Computed values

## monoclinic RbCeAlS4 in P21/m
r2SCAN + SOC results
valence-band spin splitting: 0.00 meV
α (VB spin splitting): 0.00 eV Å
spin-orbit-induced spin splitting in the conduction band: 0.00 meV
spin-splitting parameter α of the conduction band: 0.00 eV Å